Sr3Li4Sb4 (Immm) was studied in r²SCAN, where its cell volume V equals 576.4 Å³, its number of formula units Z equals 2 and its volume per atom equals 26.20 Å³.
Within rigid-ion Morse (force field), Si2GeO6 (C2) is found to have a cell volume (Z = 2) of 247.4 Å³.
Within SevenNet-0 (machine-learned potential), Ruddlesden-Popper Sr2SnO4 (I4/mmm) is found to have a unit-cell volume (Z = 2) of 215.5 Å³.
Within r²SCAN+D3(BJ), Au2CaTe2 (P-3m1) is found to have a cell volume (Z = 1) of 139.8 Å³.
UNd6O12 (R-3) was studied in r²SCAN, where its unit cell volume (hexagonal axes, Z = 3) equals 901.7 Å³.
Ta2Mn3Al (P4/mmm) was studied in rMS-RPBEl, where its volume of the unit cell (6 atoms) equals 81.83 Å³.
SnBeCdMgS4 (I-4) was studied in r²SCAN, where its unit-cell volume (Z = 2) equals 363.9 Å³ and its volume per atom equals 22.75 Å³.
Co5Te6 (R-3) was studied in PET-OMat-S (machine-learned potential), where its unit cell volume (hexagonal axes) equals 626.4 Å³, its number of atoms in the cell equals 33 and its volume per atom equals 18.98 Å³.
CoMgC (P3m1) was studied in r²SCAN, where its unit cell volume (Z = 24) equals 996.5 Å³ and its volume per atom equals 13.84 Å³.
Within r²SCAN, In7Sr2Ge (P-4m2) is found to have a volume of the conventional unit cell of 286.6 Å³ and a number of formula units Z of 1.
Within PBEsol+D3(BJ), CdSnSe2 (P4/mmm) is found to have a cell volume (Z = 1) of 93.28 Å³.
ThSeF2 (Pmmn) was studied in SevenNet-l3i5 (machine-learned potential), where its conventional cell volume equals 140.9 Å³ and its number of formula units Z equals 2.
Within r²SCAN, NbP2 (niobium diphosphide) (P6/mmm) is found to have a volume of the unit cell of 44.31 Å³, a number of atoms in the cell of 3 and a volume per atom of 14.77 Å³.
Within HSE, Pb2Hg2MgS5 (Imm2) is found to have a volume of the conventional unit cell of 574.6 Å³ and a number of formula units Z of 2.
TaTiCaLiO6 (P21) was studied in r²SCAN, where its unit cell volume equals 223.4 Å³, its number of formula units Z equals 2 and its volume per atom equals 11.17 Å³.
Within GGA-PBEsol, LaC2 (Fmmm) is found to have a unit cell volume of 197.8 Å³, a number of formula units Z of 4 and a volume per atom of 16.48 Å³.
Within r²SCAN+rVV10, YSeI (Pmmn) is found to have a unit cell volume of 210.7 Å³ and a number of atoms in the cell of 6.
Bi2PtTi6 (P-62m) was studied in r²SCAN, where its cell volume V equals 171.6 Å³ and its number of formula units Z equals 1.
Sn4PbTe5 (I4/mmm) was studied in vdW-DF, where its conventional cell volume equals 730.3 Å³ and its number of atoms in the cell equals 20.
Within SevenNet-0 (machine-learned potential), Li2TeO4 (Cmcm) is found to have a volume of the conventional unit cell (28 atoms) of 345.8 Å³.
Within r²SCAN+rVV10, AlMoO7P (P21/c) is found to have a conventional cell volume of 549.6 Å³ and a number of atoms in the cell of 40.
Ge2Sn (P3m1) was studied in MACE-MPA-0 (machine-learned potential), where its unit cell volume (Z = 4) equals 325.5 Å³ and its volume per atom equals 27.13 Å³.
Within GGA-PBEsol, MoZr2HfN4 (P3m1) is found to have a unit-cell volume of 89.23 Å³ and a number of formula units Z of 1.
Ga2MgAs2 (Cmmm) was studied in LDA, where its conventional cell volume equals 195.4 Å³ and its number of atoms in the cell equals 10.
Within r²SCAN, Pd3YB2 (P6/mmm) is found to have a unit cell volume of 83.04 Å³ and a number of atoms in the cell of 6.
Within r²SCAN+rVV10, Ca3In2S4 (P-3m1) is found to have a cell volume V of 215.5 Å³ and a number of formula units Z of 1.
Within r²SCAN, AlGa2P3 (P3m1) is found to have a unit cell volume of 121.9 Å³ and a number of atoms in the cell of 6.
Within GGA-PBEsol, Zn2Mg2SiGeO8 (Imm2) is found to have a unit cell volume (28 atoms) of 277.1 Å³.
Within r²SCAN, Hf4In3N3 (R-3m) is found to have a unit cell volume (hexagonal axes) of 485.4 Å³, a number of formula units Z of 3 and a volume per atom of 16.18 Å³.
Within WC, SiC (silicon carbide) (Imm2) is found to have a cell volume V of 90.40 Å³ and a number of formula units Z of 4.
Within revPBE, delta-hafnium nitride is found to have a volume of the conventional unit cell of 94.37 Å³, a number of formula units Z of 4 and a volume per atom of 11.80 Å³.
Within r²SCAN, VAlO3 (R-3) is found to have a cell volume V (hexagonal axes, 30 atoms) of 276.9 Å³ and a volume per atom of 9.230 Å³.